DFT results

Formula & Space group & Method & Top edge of the filled d states [eV] \\
\hline
cubic MgAu$_2$Al & Fm$\bar{3}$m & DFT-r2SCAN & -4.04 \\